Calculated properties

[perturbation theory for the dielectric response (r²SCAN)] BaCdS2 (Pnma): clamped-ion dielectric constant ε∞ for polaron modeling = 5.52